DFT results

When stannite CuZn2InS4 in I-42m is calculated with an optimally tuned hybrid (PBE-based), the optimally tuned αSR is 26.5 % and the Wannier function spread (tuning orbital) is 0.67 Å².